DFT results

Within r2SCAN+rVV10, HgZnSeTe (R3m) is found to have a ΔHf of -0.39 eV atom⁻¹.